a cubic InP (100)/tetragonal MgSiAs2 (001) stack, fit 2 was studied in r2SCAN+rVV10, where its closest approach of atoms across the junction equals 2.27 Å.
Within r2SCAN+rVV10, a cubic NiAl (110)/cubic InSb (110) stack is found to have a d_min (film–substrate) of 2.59 Å and a dipole-induced potential shift at the interface of 0.65 eV.